DFT results

When CrMnAsO$_6$ [P4$_2$nm, No. 102] is calculated with r²SCAN+U, the vibrational free energy (50 K) is 84 meV/atom, the vibrational free energy (100 K) is 83 meV/atom, the vibrational free energy (200 K) is 79 meV/atom, the vibrational free energy (298 K) is 68 meV/atom, the vibrational free energy (600 K) is 4 meV/atom and the vibrational free energy (1000 K) is -135 meV/atom. When Ba3PtS2 [Immm] is calculated with r²SCAN+rVV10, the vibrational free energy (50 K) is 19 meV/atom, the vibrational free energy (100 K) is 12 meV/atom, the vibrational free energy (200 K) is -16 meV/atom, the vibrational free energy (298 K) is -57 meV/atom, the vibrational free energy (600 K) is -224 meV/atom and the vibrational free energy (1000 K) is -506 meV/atom. We ran r²SCAN+rVV10 on ZrSeS [P3m1, No. 156] and found that its vibrational free energy (50 K) is 34 meV/atom, its vibrational free energy (100 K) is 30 meV/atom, its vibrational free energy (200 K) is 12 meV/atom, its vibrational free energy (298 K) is -16 meV/atom, its vibrational free energy (600 K) is -145 meV/atom and its vibrational free energy (1000 K) is -376 meV/atom. When CuLa$_2$S$_4$ [P2$_1$/c, No. 14] is calculated with r2SCAN, the vibrational free energy (50 K) is 32 meV/atom, the vibrational free energy (100 K) is 28 meV/atom, the vibrational free energy (200 K) is 8 meV/atom, the vibrational free energy (298 K) is -22 meV/atom, the vibrational free energy (600 K) is -158 meV/atom and the vibrational free energy (1000 K) is -397 meV/atom. We ran r2SCAN on U$_2$CoS$_5$ [C2/c, No. 15] and found that its vibrational free energy (50 K) is 34 meV/atom, its vibrational free energy (100 K) is 30 meV/atom, its vibrational free energy (200 K) is 11 meV/atom, its vibrational free energy (298 K) is -18 meV/atom, its vibrational free energy (600 K) is -149 meV/atom and its vibrational free energy (1000 K) is -382 meV/atom. When Al$_2$LiNaTe$_4$ [I-4, No. 82] is calculated with r²SCAN+rVV10, the vibrational free energy (50 K) is 30 meV/atom, the vibrational free energy (100 K) is 24 meV/atom, the vibrational free energy (200 K) is 0.0 meV/atom, the vibrational free energy (298 K) is -35 meV/atom, the vibrational free energy (600 K) is -183 meV/atom and the vibrational free energy (1000 K) is -438 meV/atom. When Tutton salt Rb$_2$Mn(SO$_4$)$_2$·6H$_2$O is calculated with r²SCAN+U, the vibrational free energy (50 K) is 169 meV/atom, the vibrational free energy (100 K) is 167 meV/atom, the vibrational free energy (200 K) is 158 meV/atom, the vibrational free energy (298 K) is 143 meV/atom, the vibrational free energy (600 K) is 71 meV/atom and the vibrational free energy (1000 K) is -67 meV/atom. When GaZn$_2$AgO$_4$ [I-42m, No. 121] is calculated with r2SCAN, the vibrational free energy (50 K) is 57 meV/atom, the vibrational free energy (100 K) is 54 meV/atom, the vibrational free energy (200 K) is 40 meV/atom, the vibrational free energy (298 K) is 18 meV/atom, the vibrational free energy (600 K) is -86 meV/atom and the vibrational free energy (1000 K) is -280 meV/atom. When KSrB$_3$H$_{12}$ [Pna2$_1$, No. 33] is calculated with r2SCAN, the vibrational free energy (50 K) is 190 meV/atom, the vibrational free energy (100 K) is 188 meV/atom, the vibrational free energy (200 K) is 180 meV/atom, the vibrational free energy (298 K) is 168 meV/atom, the vibrational free energy (600 K) is 108 meV/atom and the vibrational free energy (1000 K) is -10 meV/atom.